[r²SCAN] RhAuS2(01-12) surface in No. 166, S-terminated, with AuRh beneath: γ_surf = 0.64 J m⁻²
[r²SCAN] Y2Pd2Pt4B in I4/mmm: unscreened intraband plasma energy = 3.37 eV, smallest principal Drude plasma energy ħω_p = 3.17 eV, energy of the lowest-lying plasmon = 12.27 eV, solar absorptance αs (opaque) = 45 %, light transmittance τv of a 10 nm layer = 18 %, hyperbolic spectral bandwidth Δ(ħω) = 0.00 eV
[r2SCAN with HSE06 band edges] double perovskite ScBa2SbO6, Zr incorporated on the Sc sublattice, in the growth limit that most favours this defect: formation energy ΔEf with the Fermi level at the center of the bandgap = -0.43 eV
[r²SCAN] bismuth nickel oxide in No. 146: Curie transition temperature = 227 K, magnetic ordering temperature in the mean-field approximation = 318 K, Curie-Weiss temperature θCW = -322 K, magnon bandwidth W = 92 meV; vs experiment: BiNiO3 (perovskite, P-1): Curie temperature 290 K, Curie-Weiss temperature -262 K
[PBEsol] NpCo2Ge2 in I4/mmm (remark: doubtful): ΔHf = -0.25 eV per atom
[r²SCAN] Zr4Sc in No. 74: bare plasma frequency ωpl = 2.79 eV, Fermi velocity vF (rms) = 2.92 ×10⁵ m/s, ρλ = 21.0 ×10⁻¹⁶ Ω m², minimum plasma frequency = 1.79 eV, maximum plasma energy ħω_p = 3.52 eV, best-axis ρλ = 14.2 ×10⁻¹⁶ Ω m²
[r2SCAN+rVV10] Pt2Te3 in R-3m: real part ε1 of the complex permittivity for 633 nm light = -9.3, imaginary permittivity ε″ at 633 nm = 30
[PET-OMat-S (machine-learned potential)] AuLa3S6 in No. 2 (remark: without LO-TO splitting): highest optical phonon frequency at Γ = 328 cm-1
[r2SCAN+rVV10] ordered Sr2.5Ca0.5Sb2 in No. 12 (remark: has imaginary modes; may be too low, without LO-TO splitting): highest phonon frequency ω_max = 181 cm-1
[r²SCAN] CaCu5-type Fe5Y: unscreened intraband plasma energy = 4.27 eV, smallest principal Drude plasma energy ħω_p = 4.21 eV, energy of the lowest-lying plasmon = 8.50 eV, Q_LSP (−ε′/ε″) at 633 nm = 0.14, solar absorptance αs (opaque) = 41 %, light transmittance τv of a 10 nm layer = 25 %
[HSE06] ordered KLiSe0.5Te0.5 in No. 99, uniaxial strain ε = +2.4% along [110]: lowest zone-centre optic mode frequency (negative when imaginary) = 78.26 cm-1
[HSE06+D3] ZrSeHI, two-dimensional crystal, 2L, θ = 180°, Se atop H (remark: doubtful): CBM depth below vacuum = 2.33 eV
[HISS] Ga2RuCa in No. 62: theoretical energy gap = 0.00 eV
[r2SCAN+rVV10] trigonal Ta2C(0001)/hexagonal Be(0001) interface: work of interfacial separation = 4.69 J m⁻², shortest nearest-neighbour distance across the interface = 2.37 Å, contact potential difference (CPD) = -0.38 eV
[r²SCAN] InPt4Ca2Si3 in No. 115: Si 3p electron count per atom (filled states) = 3.0, barycentre of the filled part of the Si 3p band referenced to the Fermi energy = -4.01 eV
[PET-OMAD-S (machine-learned potential)] Ga3Rh2RuSc3 in No. 189: atomic volume = 16.0 Å³ per atom